Calculated properties

r2SCAN+rVV10 gives Mg3Ag2Si2 in No. 122 a conventional cell volume of 506.8 Å³ and a number of formula units Z of 4. GGA-PBEsol predicts that ScNbSi4 in No. 139 has a conventional cell volume of 205.6 Å³ and a number of formula units Z of 2. DFT-LDA predicts that AgS in No. 12 (remark: doubtful: it relaxed to a cell whose proportions differ from the given one's by over 8%) has a conventional cell volume (8 atoms) of 137.0 Å³. MACE-MPA-0 (machine-learned potential) predicts that Li3Nb2BiO9 in P-3m1 has a conventional cell volume (15 atoms) of 202.9 Å³ and a volume per atom of 13.52 Å³. GGA-PBEsol predicts that ScPt5Bi2 in No. 139 has a conventional cell volume (16 atoms) of 326.4 Å³. GGA-PBEsol gives Ga2AlSb2As in No. 156 a conventional cell volume (6 atoms) of 160.0 Å³. MACE-MPA-0+D3(BJ) (machine-learned potential) predicts that delafossite CuScO2 in No. 166 has a conventional cell volume (hexagonal axes) of 153.7 Å³ and a number of atoms in the cell of 12. Stillinger-Weber (force field) gives CdZn2HgSe4 in No. 82 a conventional cell volume (16 atoms) of 403.5 Å³ and a volume per atom of 25.22 Å³. r2SCAN+rVV10 predicts that NbO2F in No. 152 has a conventional cell volume of 178.9 Å³ and a number of formula units Z of 3. r2SCAN+rVV10 gives C14H18O7 in No. 4 a conventional cell volume (Z = 2) of 677.8 Å³. HSE06 hybrid DFT gives In2GaAlSb3As in No. 1 a conventional cell volume of 241.2 Å³ and a number of atoms in the cell of 8. r2SCANh predicts that Ti15Sn4MoO40 in No. 1 has a conventional cell volume of 645.0 Å³ and a number of formula units Z of 1. r2SCAN meta-GGA predicts that Na4CaP6O18 in C2/c has a conventional cell volume (Z = 4) of 1471 Å³ and a volume per atom of 12.68 Å³. r2SCAN+rVV10 predicts that BeCu2GeSe3S in No. 8 has a conventional cell volume of 307.5 Å³ and a number of atoms in the cell of 16. GGA-PBEsol gives WAl3 in No. 139 a conventional cell volume (Z = 2) of 119.7 Å³. r2SCAN meta-GGA predicts that LaIn3O6 in No. 19 has a conventional cell volume (Z = 8) of 1100 Å³. SevenNet-l3i5 (machine-learned potential) gives CrNi12Sn3 in No. 123 a conventional cell volume (Z = 1) of 199.5 Å³ and a volume per atom of 12.47 Å³. GGA-PBEsol predicts that Mg2Zn2Se3Te in No. 6 has a conventional cell volume (8 atoms) of 205.3 Å³. r2SCAN+rVV10 predicts that tetragonal CsPb2Cl5 has a conventional cell volume of 947.5 Å³ and a number of formula units Z of 4. r2SCAN+rVV10 predicts that Ta4GeC3 in No. 194 has a conventional cell volume of 200.5 Å³ and a number of atoms in the cell of 16. GGA-PBEsol gives CsCl-type RuZr a conventional cell volume (Z = 1) of 33.75 Å³. DFT-LDA gives Ge2Bi2Te5 in No. 8 a conventional cell volume (Z = 2) of 558.8 Å³. rev-vdW-DF2 predicts that ZnSnGe2O4 in I4mm has a conventional cell volume (Z = 2) of 238.4 Å³. DFT-LDA predicts that fcc Ni has a conventional cell volume (4 atoms) of 40.32 Å³. HSE06 hybrid DFT gives Ti4CrC2N3 in No. 107 (remark: not the ground state; doubtful) a conventional cell volume (Z = 2) of 189.7 Å³. DFT-LDA predicts that Fe5CoRh2 in No. 139 has a conventional cell volume of 187.4 Å³ and a number of atoms in the cell of 16. r2SCAN+U predicts that CuBe2CrO4 in P-3m1 has a conventional cell volume of 69.76 Å³ and a number of formula units Z of 1. GGA-PBE predicts that B2 CoAl has a conventional cell volume (2 atoms) of 23.17 Å³ and a volume per atom of 11.58 Å³. r2SCAN meta-GGA gives SrCd2Si2 in No. 164 a conventional cell volume (Z = 1) of 126.8 Å³. HSE06 hybrid DFT predicts that Tl3TaO4 in No. 31 has a conventional cell volume (Z = 2) of 399.0 Å³ and a volume per atom of 24.94 Å³. HSE06+D3 predicts that SiAs4Se8 in No. 5 has a conventional cell volume of 679.9 Å³, a number of formula units Z of 2 and a volume per atom of 26.15 Å³. r2SCAN meta-GGA gives GaAl2N3 in P3m1 a conventional cell volume of 128.8 Å³ and a number of atoms in the cell of 12.